DFT results

DFT-r2SCAN predicts that AuIn2 in Fmm2 has a volume of the unit cell of 1785 Å³ and a number of formula units Z of 24. PBE+D3(BJ) predicts that WMoTe4 in Pm has a volume of the unit cell of 294.1 Å³ and a number of formula units Z of 2. r2SCAN+rVV10 gives Ce2ZnAs4 in Cmm2 a volume of the unit cell (28 atoms) of 631.1 Å³. DFT-r2SCAN gives SbAl7P2As6 in Pm a volume of the unit cell of 369.9 Å³ and a number of formula units Z of 1. PET-MAD-S 1.6 (machine-learned potential) predicts that TiSeTe in P3m1 has a volume of the unit cell of 77.12 Å³ and a number of formula units Z of 1. DFT-PBEsol predicts that HfVN2 in P4/mmm has a volume of the unit cell of 40.56 Å³ and a number of atoms in the cell of 4. r2SCAN+U predicts that NaFeIO6 in C2 has a volume of the unit cell of 229.3 Å³, a number of formula units Z of 2 and a volume per atom of 12.74 Å³. MACE-MPA-0+D3(BJ) (machine-learned potential) gives Mg8TiSi3Se16 in Pm a volume of the unit cell of 644.8 Å³ and a number of atoms in the cell of 28.